First-principles data

r2SCAN+rVV10 gives orthorhombic CeLi5Te4 (Immm) a magnetic moment of 0.00 μ_B/atom.
As measured, Pb2O3 (monoclinic, P21/c) at ambient pressure has a density of 10.05 g/cm³. r2SCAN meta-GGA gives Pb2O3 (P21/c) (at 4 GPa) a cell parameter a of 7.490 Å, a unit-cell edge length b of 5.608 Å, a c of 7.741 Å, a crystal density of 10.27 g/cm^3, an avg. NN distance rNN of 2.168 Å and a shortest Pb–neighbor distance in the first coordination shell of 2.099 Å.
r2SCAN meta-GGA gives pyrochlore Zr2La2O7 a largest principal value of the r2SCAN BTE lattice thermal conductivity tensor at 300 K of 2.34 W/(m K).
r2SCAN+rVV10 gives monoclinic Ga4O2C4N8 (Cc) a crystal density of 3.85 g/cm^3, a formation energy ΔEcp relative to the most competing phases of 85 meV per atom and an energy of cohesion of 5.37 eV per atom.
PET-OMat-S (machine-learned potential) gives Rb2ZrClI3Br2 (Cm) an atomic volume of 42.1 A^3/atom.
r2SCAN meta-GGA gives a (101)-oriented surface of tetragonal Al2SiO (I-42d) (a half-occupied layer of Al termination above O) a specific surface energy of 0.82 J m⁻².
r2SCAN+rVV10 gives monoclinic IrGaS3 (P2_1/m) a mh at 14° to [100] of 1.0 m_0, an effective hole mass along a direction tilted 14° from the normal to the a–b plane of 1.4 m_0 and a m*h,b of 1.6 m_0.
r2SCAN meta-GGA gives Ir-193 Moessbauer spectrometry of monoclinic Ir2Ca3C (C2/c) a δ(Ir) relative to metallic Ir of 2.07 mm/s.